Formula	Symmetry	Theory	Remark	Result
TaTi	Cmmm	DFT (r2SCAN)	-	volume of the unit cell (20 atoms) 352.2 Å³; volume per atom 17.61 Å³
A15 Fe	Pm-3n	DFT (PBEsol)	-	volume of the unit cell (8 atoms) 88.55 Å³; volume per atom 11.07 Å³
monoclinic ClKO$_3$	P2$_1$/m	DFT (PBEsol)	-	volume of the unit cell (Z = 2) 172.5 Å³
C$_{26}$H$_{16}$CuN$_4$O$_4$	P$\bar{1}$	r2SCAN+rVV10	-	volume of the unit cell 525.8 Å³; number of formula units Z 1
fcc nickel	-	r2SCAN+rVV10	-	volume of the unit cell (4 atoms) 41.64 Å³
Ga$_2$MgO$_6$Sn	P$\bar{3}$m1	r2SCAN+D3(BJ)	-	volume of the unit cell 115.3 Å³; number of atoms in the cell 10
N$_8$Si$_5$Zr	I$\bar{4}$	PET-MAD-S 1.6 (machine-learned potential)	-	volume of the unit cell 294.1 Å³; number of atoms in the cell 28; volume per atom 10.50 Å³
K$_4$Np$_3$O$_{12}$Pa	R$\bar{3}$	r2SCAN+U	-	volume of the unit cell (hexagonal axes) 966.0 Å³; number of formula units Z 3; volume per atom 16.10 Å³
Rb2Ag2SiGeO6	C2	DFT (r2SCAN)	-	volume of the unit cell 386.6 Å³; number of formula units Z 2; volume per atom 16.11 Å³
Al$_{12}$Cu$_2$LaSr	I4/mmm	DFT (PBEsol)	-	volume of the unit cell 609.8 Å³; number of atoms in the cell 32; volume per atom 19.06 Å³
Ru2As3P	Pm	PET-MAD-S 1.6 (machine-learned potential)	-	volume of the unit cell 97.98 Å³; number of formula units Z 1
NaFeAs (sodium iron arsenide)	P4/nmm	SevenNet-l3i5 (machine-learned potential)	-	volume of the unit cell (Z = 2) 106.6 Å³
Ga$_2$In$_2$S$_5$Te	Cm	rev-vdW-DF2	-	volume of the unit cell (20 atoms) 485.8 Å³
BaNiF$_6$ (barium hexafluoronickelate(IV))	R$\bar{3}$m	r2SCAN+U	-	volume of the unit cell (hexagonal axes, 24 atoms) 323.0 Å³; volume per atom 13.46 Å³
Ge$_2$HfO$_8$Ti	I$\bar{4}$	DFT (PBEsol)	-	volume of the unit cell (24 atoms) 236.2 Å³
F$_6$MnPt	R$\bar{3}$	DFT (r2SCAN)	-	volume of the unit cell (hexagonal axes) 318.2 Å³; number of formula units Z 3
GaInPSb	Ima2	DFT (PBE)	-	volume of the unit cell 900.1 Å³; number of formula units Z 8; volume per atom 28.13 Å³
Mg2Si	Fm-3m	DFT (PBEsol)	-	volume of the unit cell 253.0 Å³; number of atoms in the cell 12
S (elemental sulfur)	P3$_1$21	PW91	doubtful: it relaxed to a cell whose proportions differ from the given one's by over 8%	volume of the unit cell (3 atoms) 84.15 Å³; volume per atom 28.05 Å³
Al$_9$Nb$_2$Ta	Fmmm	hybrid DFT (HSE06)	-	volume of the unit cell 753.9 Å³; number of atoms in the cell 48
Co$_3$Si	Fm$\bar{3}$m	DFT (r2SCAN)	-	volume of the unit cell (16 atoms) 170.2 Å³; volume per atom 10.64 Å³
C$_3$H$_9$ClGe	P2$_1$/m	rVV10	-	volume of the unit cell (28 atoms) 303.9 Å³; volume per atom 10.85 Å³
Ge$_2$Mn$_2$Ti	I4/mmm	DFT (PBE)	-	volume of the unit cell 149.3 Å³; number of atoms in the cell 10
Cu$_2$S$_2$SiTe$_2$Zn	C2	PET-MAD-S 1.6 (machine-learned potential)	-	volume of the unit cell (16 atoms) 349.8 Å³